Computed values

Task: estimate the r²SCAN result for tetragonal LaOPTc (space group P4/nmm, No. 129).
Answer: volume per atom 17.8 Å³ per atom